Calculated properties

VAg3 (space group I4/mmm) was studied in HSEsol (remark: not the ground state), where its total moment μ_tot equals 3.63 μB per formula unit. Within r²SCAN, yttrium ruthenium palladium silicide (Y2RuPd3Si4) (space group P-4m2, tetragonal) is found to have a total moment μ_tot of 0.00 μB per formula unit. Within r²SCAN, intermetallic Li2AuGa (space group F-43m, cubic) is found to have a total moment μ_tot of 0.00 μB per formula unit. TaMnIr2 (space group I4/mmm) was studied in r²SCAN, where its total moment μ_tot equals 0.00 μB per formula unit. lithium nickel oxide (Li3Ni2O5) (space group C2, monoclinic) was studied in r2SCAN+U (remark: the magnetic order is undecided), where its total moment μ_tot equals 0.00 μB per formula unit. Within GGA-PBEsol, Ag2NiGeO4 (space group Pmm2) (remark: another spin order may be lower) is found to have a total moment μ_tot of 0.64 μB per formula unit. Within GGA-PBE, α-manganese(III) oxide (space group Ia-3, cubic) is found to have a total moment μ_tot of 8.0 μB per formula unit. GeI4Br (space group P-1, triclinic) was studied in r2SCAN+D4, where its total moment μ_tot equals 0.00 μB per formula unit. Within r²SCAN, M'-type europium orthotantalate is found to have a total moment μ_tot of 0.00 μB per formula unit. TaBe4C3 (space group R-3m) was studied in r2SCAN+rVV10, where its total moment μ_tot equals 0.00 μB per formula unit. Cs3Sn3Bi (space group R3c) was studied in r2SCAN+rVV10, where its total moment μ_tot equals 0.00 μB per formula unit. cobalt scandium telluride (CoScTe) (space group F-43m, cubic) was studied in r2SCAN+rVV10, where its total moment μ_tot equals 0.00 μB per formula unit.